According to PBEsol, with independent particles, YMgAl (space group #194) (gap: HSE06, wavelength: 365, period: 100, width: 30, height: 150) has an index of refraction of the film at 365 nm of 2.27 and a 365 nm k value of the film of 3.28.